DFT results

crystal  space group  functional  remark  result
Fe1 Pd3 Pt3  Cm, No. 8  DFT-PBEsol  another spin order may be lower  magnetic moment 4.46 μB/formula unit
B30 Ca5 Si4  Amm2, No. 38  DFT-r2SCAN  -  magnetic moment per formula unit 0.00 μB
B1 aluminum phosphide  -  DFT-r2SCAN  -  net magnetic moment 0.00 μB per formula unit
Hg2MoO2F4  C2  r²SCAN+rVV10  -  magnetic moment 0.00 μB/formula unit
LiMnSb  P4/nmm  DFT (LDA)  not the ground state  magnetic moment per formula unit 3.58 μB
Y2S3  Pnma  r²SCAN+rVV10  -  total magnetic moment 0.00 μB per formula unit
Cs3CrO8  I-42m  TM  another spin order may be lower  net moment 1.00 μB/formula unit
Bi2 Cr4 O11  C2/m, No. 12  PBE+U  another spin order may be lower  magnetic moment 8.01 μB per formula unit
CaZr(BO₃)₂ (calcium zirconium borate)  R3̄, No. 148  DFT-r2SCAN  -  magnetic moment 0.00 μB/formula unit
Fe₂O₃ (ferric oxide)  R3̄c, No. 167  revPBE  other calculations of this phase find no net moment  net moment 2.00 μB/formula unit
Re3 Se6 Tl2  C2/c, No. 15  r²SCANh  -  net magnetic moment 0.00 μB/formula unit
Na2LiUO4  I4/mmm  r²SCAN+U  -  net magnetic moment 0.00 μB per formula unit